DFT results

Boltzmann equation in r2SCAN+U run on PbCu6O8 (space group Fm-3m), temperature: 300, grain: 50 finished: average frequency-normalised phonon broadening at room temperature from r2SCAN+U Boltzmann transport calculations = 1.08 %, κC/(κP + κC) at room temperature (r2SCAN+U phonon BTE) = 1.79 %